Simulation summary

We ran DFT (r2SCAN) on tetragonal TaIr2Zn (No. 139) and found that its −ΔE_rxn for N2 uptake is 3.10 eV per molecule and its first-step N2 uptake by mass is 1.1 %.